Calculated properties

* AlGa2I5 (space group P2_1/c): r2SCAN meta-GGA cell volume V (Z = 4) 1396 Å³
* HgCs2Se2 (space group Pbam): HSE06+D3 cell volume V (Z = 2) 387.2 Å³, volume per atom 38.72 Å³
* PdMg2Sr2 (space group C2/c): r2SCAN meta-GGA cell volume V (20 atoms) 602.8 Å³
* Ac3MnRe2N8 (space group P-3m1): r2SCAN meta-GGA cell volume V 215.7 Å³, number of formula units Z 1
* Ni6GeSi2 (space group P-62c): r2SCAN meta-GGA cell volume V (Z = 2) 199.1 Å³
* BiCa4SbO (space group I4mm): DFT (PBEsol) cell volume V (14 atoms) 355.0 Å³, volume per atom 25.36 Å³
* Nb2CuC (space group P63/mmc): PET-OMat-S (machine-learned potential) cell volume V 113.9 Å³, number of formula units Z 2
* ZrNi16Si15O48 (space group P1): r2SCAN+U cell volume V (Z = 1) 838.4 Å³
* PdTe (space group P63mc): r2SCAN meta-GGA cell volume V 105.2 Å³, number of formula units Z 2
* GaInAl2N3As (space group Amm2): DFT (PBEsol) cell volume V 230.5 Å³, number of formula units Z 2
* SiC (space group P3m1): DFT (PBE) cell volume V (6 atoms) 65.46 Å³
* Mg2SrO3 (space group Cmcm): r2SCAN meta-GGA cell volume V (Z = 4) 303.6 Å³
* NbOF3 (space group P-42_1m): r2SCAN+rVV10 cell volume V 264.8 Å³, number of atoms in the cell 20
* K2CdGeTe4 (space group I-42m): r2SCAN meta-GGA cell volume V (16 atoms) 544.2 Å³, volume per atom 34.01 Å³
* TiO2 (space group Fd-3m): rigid-ion Morse (force field) cell volume V 558.6 Å³, number of atoms in the cell 24, volume per atom 23.28 Å³
* PbLu2O4 (space group Cmcm): DFT (PBE) cell volume V (28 atoms) 417.2 Å³, volume per atom 14.90 Å³
* AlPdZrLi (space group F-43m): PET-MAD-S 1.6+D3(BJ) (machine-learned potential) cell volume V 250.2 Å³, number of formula units Z 4
* Ta2NbCN2 (space group Ima2): PET-OMat-S (machine-learned potential) cell volume V 282.7 Å³, number of formula units Z 4
* InAg2SbSe4 (space group Cmme): DFT (PBEsol) cell volume V 712.5 Å³, number of formula units Z 4
* LiMgZnCoMn2O8 (space group P43): r2SCAN+U cell volume V 546.0 Å³, number of atoms in the cell 56, volume per atom 9.750 Å³
* TiVSi2 (space group Pmn21): DFT (PBEsol) cell volume V 109.2 Å³, number of formula units Z 2, volume per atom 13.65 Å³
* CdSb2 (space group I4122): DFT-LDA cell volume V (Z = 4) 352.1 Å³
* TiGe5 (space group Pmma): r2SCAN meta-GGA cell volume V (72 atoms) 1474 Å³
* Sr6CaZrB6O18 (space group R-3): HSE06 hybrid DFT cell volume V (hexagonal axes) 1255 Å³, number of formula units Z 3